DFT results

compound, symmetry, theory, σ_abs/V for a small spherical nanoparticle in water at λ = 400–700 nm [μm²/μm³], σ_abs/V for a small spherical nanoparticle in water at λ = 700–1350 nm [μm²/μm³]
BiIn2TeO8, Cmmm, r²SCAN, 9.3, 13
B2 ScRh, #221, r²SCAN, 23, 5.5
Sc5TiAs6, #12, r²SCAN, 13, 5.8
MgIr2B2, #139, r²SCAN, 8.6, 2.8
TiFe2Co, #216, r²SCAN, 11, 4.6
Y2Ir3AuGa4, #115, r²SCAN, 19, 5.4
SnAs2Po4, #166, r²SCAN+rVV10, 5.3, 1.3
Ti2NbSi, #63, r²SCAN, 13, 4.6
ZrPd5, C2/m, r²SCAN, 11, 4.4
Pt2ZrGe, #63, r²SCAN, 10, 4.4
MgPd4Zn5, #123, r²SCAN, 27, 2.9
Mg3Au2Al7, #166, r²SCAN, 7.1, 2.1
Ca2Zn5Si3, #115, r²SCAN, 12, 4.5
TiV8, I4/mmm, r²SCAN, 11, 4.6
Y3Rh7As4, #12, r²SCAN, 15, 4.8
YbSi3, #139, r²SCAN, 9.7, 3.2